Simulation summary

DFT (r2SCAN) run on orthorhombic VLi2Cl4 (Imma, #74) finished: conventional cell volume = 558.0 Å³, number of formula units Z = 4
r2SCAN+rVV10 run on rhombohedral In2CaAs2 (R-3m, #166) finished: cell volume (hexagonal axes) = 397.5 Å³, number of formula units Z = 3, volume per atom = 26.50 Å³
DFT (PBEsol) run on tetragonal TiYKO4 (P4/nmm, #129) finished: unit cell volume = 184.8 Å³, number of formula units Z = 2, volume per atom = 13.20 Å³
hybrid DFT (HSE06) run on NpRh3 (R-3m) (remark: doubtful) finished: unit cell volume (hexagonal axes, Z = 3) = 195.8 Å³
DFT (LDA) run on HfNbCSn (P63mc) finished: volume of the conventional unit cell = 126.5 Å³, number of atoms in the cell = 8, volume per atom = 15.81 Å³
DFT (r2SCAN) run on Y10NiAl3 (P63/mmc) finished: unit cell volume = 769.7 Å³, number of atoms in the cell = 28
DFT (r2SCAN) run on trigonal Os7RuTcC (P3m1, #156) finished: unit-cell volume = 131.4 Å³, number of atoms in the cell = 10
PET-MAD-S 1.6+D3(BJ) (machine-learned potential) run on Nb3VS10 (Pm) finished: conventional cell volume = 374.1 Å³, number of atoms in the cell = 14